DFT results

triclinic F6NbV(110) surface (No. 2), terminated by F over F and F / r2SCAN+U / shift of the outer F atoms toward the vacuum, relative to the slab midplane -0.04 Å
rhombohedral ordered CdTe0.25Se0.75 (No. 160), at 300 K / r2SCAN+rVV10 / cubic anharmonicity of the forces at classical thermal amplitudes as a percentage of the harmonic term 24 / four-phonon scattering as a percentage of all scattering of heat-carrying phonons 33 / 100 × κC/(κP + κC) 4
monoclinic O2Zr, Ga on the Zr site neighboring Ge on the Zr site / hybrid DFT (HSE06) (remark: the host may rearrange around Ga_Zr–Ge_Zr(+2); a level of Ga_Zr–Ge_Zr may be missing; shallow levels aren't counted) / most positive stable net charge 2 e
rutile O2Sn (No. 136), Ru on the Sn site / hybrid DFT (HSE06) (remark: further charges may be stable) / (0/+1) defect level above the top of the valence band 1.27 eV / (0/+1) defect level below the bottom of the conduction band 1.57 eV